Calculated properties

At the DFT (r2SCAN) level, Sc2Pt5Al [Pbam] shows a field gradient Vzz (Sc) of -0.97 ×10²¹ V/m², a field gradient's asymmetry (Sc) of 0.17, a quadrupole coupling size (Sc) of 5.18 MHz, a highest NQR line (Sc) of 1.11 MHz, a field gradient Vzz (Al) of 1.49 ×10²¹ V/m² and a field gradient's asymmetry (Al) of 0.90.